Computed values

r2SCAN+rVV10 gives Ac₂Ge₂Te (R3̄m) a ΔE_f of -1.21 eV atom⁻¹.
AM05 predicts that Cu₃YB₂ (P6/mmm) (remark: doubtful: it includes the strain energy of another functional's geometry) has a ΔE_f of -0.01 eV atom⁻¹.
r2SCAN+rVV10 gives Eu3In2P4 (Pnnm) a ΔE_f of -1.06 eV atom⁻¹.
r2SCAN+rVV10 gives a sheet of Mn2SSe2 a ΔE_f of -0.79 eV atom⁻¹.
MS2 gives Al₃Ga₂InSe₃S₃ (P31m) (remark: doubtful: it includes the strain energy of another functional's geometry) a ΔE_f of -0.77 eV atom⁻¹.
DFT (LDA) gives Pt₄Ti₄Si₃Ge (P4̄3m) a ΔE_f of -0.96 eV atom⁻¹.
DFT-PBEsol predicts that LiBi4Sb3O14 (C2/c) has a ΔE_f of -1.48 eV atom⁻¹.
DFT-r2SCAN gives SnSr₄Te₅ (I4/mmm) a ΔE_f of -1.67 eV atom⁻¹.
r2SCAN+rVV10 predicts that CdHgAs₄ (Pc) has a ΔE_f of -0.03 eV atom⁻¹.
RPBE gives Ba3Dy2P4S16 (Pbcn) a ΔE_f of -1.13 eV atom⁻¹.
r2SCAN+rVV10 gives RuKRbCl₆ (P312) a ΔE_f of -1.45 eV atom⁻¹.
DFT-r2SCAN predicts that Al₅FeHf (P4/mmm) has a ΔE_f of -0.34 eV atom⁻¹.
SevenNet-l3i5 (machine-learned potential) gives ScPd6Bi (P4/mmm) a ΔE_f of -0.54 eV atom⁻¹.
DFT-PBEsol predicts that Hg₃Cd₂S₃Se₂ (R3̄m) has a ΔE_f of -0.22 eV atom⁻¹.
WC gives GaAlBaO₄ (P6₃) (remark: doubtful: it includes the strain energy of another functional's geometry) a ΔE_f of -2.58 eV atom⁻¹.
r2SCAN+U predicts that Pu₃NpK₄O₈ (R3̄m) has a ΔE_f of -2.77 eV atom⁻¹.
DFT-r2SCAN predicts that SrLa2Te4 (I-42d) has a ΔE_f of -1.92 eV atom⁻¹.
r2SCAN+rVV10 predicts that Pd₃LiNaO₄ (Imm2) has a ΔE_f of -1.04 eV atom⁻¹.
DFT-r2SCAN gives Tm₂O₂S (P3̄m1) a ΔE_f of -3.60 eV atom⁻¹.
r2SCAN+rVV10 predicts that AuSbTe3 (P21/m) has a ΔE_f of -0.05 eV atom⁻¹.
MS-PBEl predicts that RuF₂Cl₂ (Cmmm) (remark: not the ground state; doubtful: it includes the strain energy of another functional's geometry) has a ΔE_f of -1.02 eV atom⁻¹.
r2SCAN+U+rVV10 predicts that VTl₂Br₆ (C2/m) has a ΔE_f of -0.91 eV atom⁻¹.
r2SCAN+rVV10 predicts that Tl₃Cs₃GeBr₈ (R3̄m) has a ΔE_f of -1.27 eV atom⁻¹.
DFT-r2SCAN gives Ga4BP5 (R3m) a ΔE_f of -0.36 eV atom⁻¹.
DFT-r2SCAN predicts that Cu₂Sr₃O₄F₂ (I4/mmm) has a ΔE_f of -2.54 eV atom⁻¹.
DFT-PBEsol predicts that AlGa₂N₃ (Cm) (Cm configuration, 39% heteroatomic pairs) has a ΔE_f of -0.92 eV atom⁻¹.
Experiment gives SnO (romarchite, P4/nmm) a formation enthalpy of -285.8 kJ/mol. DFT-r2SCAN gives SnO (Pca2₁) a ΔE_f of -1.36 eV atom⁻¹.
r2SCAN+rVV10 predicts that Ta₃MnSe₈ (Imm2) has a ΔE_f of -0.83 eV atom⁻¹.
DFT-r2SCAN gives InLa₆Ge₂ (Immm) a ΔE_f of -0.63 eV atom⁻¹.
r2SCAN+rVV10 gives HgBi₄SeS₆ (C2/m) a ΔE_f of -0.41 eV atom⁻¹.
DFT (LDA) predicts that BiAg₂AsSe₄ (Imma) (remark: doubtful: it includes the strain energy of another functional's geometry) has a ΔE_f of -0.13 eV atom⁻¹.
DFT-PBEsol gives Al₆Zn₆ScY₂ (Fmmm) a ΔE_f of -0.38 eV atom⁻¹.